Calculated properties

According to r2SCAN+U, KLuCu₃Ni₃(P₂O₇)₄ [P2, No. 3] has a unit cell volume (44 atoms) of 490.6 Å³.
At the r2SCAN+rVV10 level, La₅PTe₄ [I4/mmm, No. 139] shows a unit cell volume of 649.8 Å³, a number of atoms in the cell of 20 and a volume per atom of 32.49 Å³.
According to MACE-MPA-0 (machine-learned potential), Nb3Co3Al2 [R32] has a unit cell volume (hexagonal axes) of 348.6 Å³ and a number of atoms in the cell of 24.
At the revTPSS level, LaScOSe2 [P4/nmm] shows a unit cell volume of 221.6 Å³ and a number of formula units Z of 2.